## Al(TeO3)(OH) [No. 11]
the RPA on parting layers (on PBEsol's orbitals, with r2SCAN+D4's spacing and relaxation) results
exfoliation energy per unit area at the RPA level: 31.8 meV/Å²

## DySbTe2Se [No. 160]
the RPA on parting layers (on PBEsol's orbitals, with r2SCAN+rVV10's spacing and relaxation) results
exfoliation energy per unit area at the RPA level: 20.8 meV/Å²